{"compound": "Pb2AlSbO6", "space_group": "Fm-3m", "method": "r²SCANh", "E_form [eV atom⁻¹]": -1.8}
{"compound": "CoCuAl2", "space_group": "Fm-3m", "method": "GGA-PBEsol", "E_form [eV atom⁻¹]": -0.4}
{"compound": "K3Y(BO3)2", "space_group": "P-3m1", "method": "r²SCAN", "V/N [A^3/atom]": 15}
{"compound": "LaPt2Si", "space_group": "Cmcm", "method": "r²SCAN", "ρ [g/cm3]": 11.57, "energy above the convex hull of competing phases [meV per atom]": -30, "cohesive energy (E_coh) [eV atom⁻¹]": 6.22, "DOS at E_F [per eV per atom]": 0.57}
{"compound": "SnZnS2", "space_group": "P-4m2", "method": "RPBE", "calculated smallest direct gap [eV]": 1.208}
{"compound": "Na3O(N3)", "space_group": "I4/mcm", "method": "r²SCAN", "E_form [eV atom⁻¹]": -0.6}
{"compound": "Mg2WTe2Cl4", "space_group": "P3m1", "method": "r²SCAN+rVV10", "ρ [g/cm3]": 4.93, "energy above the convex hull of competing phases [meV per atom]": 19, "cohesive energy (E_coh) [eV atom⁻¹]": 3.98}
{"compound": "GaP grown in a hydrogen ambient (10^−2 bar, 700 °C, anion share 0.2) with Be at a doping level of 10^15.4 cm⁻³ and given a post-growth anneal at 500 °C", "method": "VASP (PBEsol with hybrid band edges)", "decimal logarithm of the hole number density per cubic centimetre": 15.40, "dopant chemical potential relative to saturation [eV]": -1.28}
{"compound": "CaO2", "space_group": "Pnma", "method": "HSE", "calculated minimum direct band gap [eV]": 5.26}
{"compound": "Bi3O4I", "space_group": "C2/c", "method": "r²SCAN+D4", "ρ [g/cm3]": 8.17, "energy above the convex hull of competing phases [meV per atom]": 15}
{"compound": "fluorite-type TiH2", "system": "-1% biaxial strain in the (001) plane", "method": "PET-MAD-S 1.6 (machine-learned potential)", "strain-induced change in total energy [meV per atom]": 0.246, "average in-plane stress (tensile positive) [GPa]": -0.667}
{"compound": "SrSn2", "space_group": "Cmcm", "method": "r²SCAN+rVV10", "current spin polarization P (majority minus minority) [%]": 0.0, "rms Fermi velocity [10⁵ m/s]": 7.96, "min. plasma freq. over all directions [eV]": 1.65, "product of bulk resistivity and electron mean free path [10⁻¹⁶ Ω m²]": 15.7, "minimum ρλ over the transport axes [10⁻¹⁶ Ω m²]": 9.5, "product of bulk resistivity and mean free path along the least favourable axis [10⁻¹⁶ Ω m²]": 109.4}